compound & symmetry & case & theory & remark & net magnetic moment μ [Bohr magnetons per atom] \\
\hline
La$_{6}$CoAg$_{2}$ & No. 14 & - & r²SCAN & - & 0.00 \\
ordered Cd$_{0.5}$Zn$_{0.5}$Se & No. 122 & - & r²SCAN & - & 0.00 \\
Sc$_{5}$SiSe$_{5}$ & No. 12 & - & r²SCAN & - & 0.00 \\
LaScTe$_{3}$ & No. 62 & - & HSE06 & - & 0.00 \\
Ti$_{6}$TlBi & No. 38 & - & r²SCAN & - & 0.00 \\
Ta$_{5}$Fe$_{4}$Cu & No. 123 & fixed Hf$_{5}$Fe$_{4}$Cu cell & HSEsol & - & 0.53 \\
La$_{6}$In$_{2}$Ga & No. 189 & - & r²SCAN & - & 0.35 \\
Fe$_{4}$GeAs$_{3}$ & No. 6 & - & r²SCAN & - & 0.00 \\
Cs2SrFeBr6 & C2/m & - & r2SCAN+U+rVV10 & - & 0.00 \\
SiS2 & P21/c & - & r2SCAN+rVV10 & - & 0.00 \\
Ni$_{3}$RhSi$_{4}$ & No. 11 & - & r²SCAN & - & 0.00 \\
NiRhBO$_{5}$ & No. 9 & - & r²SCAN & - & 0.00 \\
Ce$_{2}$Pd$_{2}$In & No. 127 & - & PBEsol+SOC & doubtful & 0.01 \\
AlB2-type thorium disilicide & - & - & r²SCAN & - & 0.00 \\
Al10Si15O44 & P1 & - & HSE06 & - & 0.00 \\
U$_{2}$Co$_{3}$Si & No. 194 & biaxially strained by +3.6% in the (0001) plane & BEEF-vdW & - & 0.38 \\